Calculated properties

compound, space group, theory, remark, result
Y4RhSe3, I4/mmm, r2SCAN, the magnetic order is undecided, largest local moment 0.10 μ_B; magnetization 0.06 T; absolute spin polarisation at the Fermi level 9 %; energy gain of the FM state over the most stable alternative spin configuration 1 meV per magnetic atom
MnPt₅, Cmmm, r2SCAN, -, largest local moment 4.09 μ_B; magnetization 0.67 T; absolute spin polarisation at the Fermi level 23 %; energy gain of the FM state over the most stable alternative spin configuration 5 meV per magnetic atom
Nb₃Cr₃N, Fd3̄m, r2SCAN, -, largest local moment 1.08 μ_B; magnetization 0.08 T; absolute spin polarisation at the Fermi level 42 %
Co₅Ni₃Pt₇, Cmmm, r2SCAN, -, largest local moment 2.23 μ_B; magnetization 0.93 T; absolute spin polarisation at the Fermi level 62 %; energy gain of the FM state over the most stable alternative spin configuration 37 meV per magnetic atom
CoTe, P4/nmm, r²SCAN+rVV10, -, largest local moment 1.57 μ_B; magnetization 0.00 T; absolute spin polarisation at the Fermi level 0.00 %; energy gain of the FM state over the most stable alternative spin configuration -23.4 meV per magnetic atom
WCo₃, P6̄m2, r2SCAN, -, largest local moment 1.98 μ_B; magnetization 0.00 T; absolute spin polarisation at the Fermi level 0.00 %; energy gain of the FM state over the most stable alternative spin configuration -5 meV per magnetic atom
CaCoCrWSe6, P1, r2SCAN, the magnetic order is undecided, largest local moment 2.98 μ_B; magnetization 0.02 T; absolute spin polarisation at the Fermi level 3 %; energy gain of the FM state over the most stable alternative spin configuration -16 meV per magnetic atom
Ni2TiS4, P2/m, r2SCAN, -, largest local moment 1.20 μ_B; magnetization 0.00 T; absolute spin polarisation at the Fermi level 0.00 %